HfPdCuGa [No. 216]
functional: r2SCAN+SOC
unit cell volume (Z = 4): 246.4 Å³

MgTi₃O₆ [No. 148]
functional: r2SCAN+U
unit cell volume (hexagonal axes): 325.8 Å³
number of formula units Z: 3

Au3InAl2 [P4/mmm]
functional: HSE06
unit cell volume (Z = 1): 108.4 Å³
volume per atom: 18.07 Å³

mercury(II) hydride [No. 36]
functional: rev-vdW-DF2
unit cell volume: 207.5 Å³
number of atoms in the cell: 12

NbMoSn₂S₈ [No. 12]
functional: PBEsol
unit cell volume (Z = 2): 528.0 Å³

Co₄SSe₃ [No. 31]
functional: PET-OMat-S (machine-learned potential)
unit cell volume (16 atoms): 254.4 Å³

PdPt5CoAl2 [Fmm2]
functional: PBEsol
unit cell volume: 505.4 Å³
number of atoms in the cell: 36
volume per atom: 14.04 Å³

Mn2SbFeO6 [P21/c]
functional: PBE+U
unit cell volume (20 atoms): 224.0 Å³

TaSb₄ [No. 15]
functional: HSE06
unit cell volume (Z = 4): 554.3 Å³

RuCo₂NiSi₈ [No. 10]
functional: PET-OMat-S (machine-learned potential)
unit cell volume (Z = 1): 163.4 Å³

SrCu [No. 194]
functional: vdW-DF-cx
unit cell volume: 233.8 Å³
number of formula units Z: 4

diantimony tetroxide [No. 5]
functional: r2SCAN
unit cell volume: 618.5 Å³
number of atoms in the cell: 36
volume per atom: 17.18 Å³

Ni3V2O8 [P21/c]
functional: r2SCAN+U
unit cell volume: 295.1 Å³
number of formula units Z: 2

In₂GaAsSb₂ [No. 156]
functional: rSCAN
unit cell volume (Z = 1): 185.5 Å³

CdSnBi₂ [No. 123]
functional: r2SCAN
unit cell volume: 114.7 Å³
number of atoms in the cell: 4
volume per atom: 28.68 Å³

MgZnO₂ [No. 129]
functional: rigid-ion Morse (force field)
unit cell volume: 74.32 Å³
number of formula units Z: 2

W3Mo3PtAg [Pmmm]
functional: PBEsol
unit cell volume: 123.0 Å³
number of atoms in the cell: 8

Cu₂IrGa [No. 225]
functional: PBEsol
unit cell volume (16 atoms): 204.7 Å³

InGa₂P₂As [No. 156]
functional: PBEsol
unit cell volume (6 atoms): 136.2 Å³
volume per atom: 22.70 Å³

iridium monosilicide [No. 129]
functional: r2SCAN
unit cell volume: 55.33 Å³
number of formula units Z: 2

W₄Te₅S₃ [No. 8]
functional: optPBE-vdW
unit cell volume: 577.6 Å³
number of atoms in the cell: 24

FrK₂CrO₄ [No. 121]
functional: r2SCAN
unit cell volume: 322.8 Å³
number of atoms in the cell: 16

ilmenite-type magnesium metatitanate
functional: HSE06
unit cell volume (hexagonal axes, Z = 6): 305.4 Å³
volume per atom: 10.18 Å³

ZnSnAsSb [No. 9]
functional: PBEsol
unit cell volume: 444.3 Å³
number of atoms in the cell: 16
volume per atom: 27.77 Å³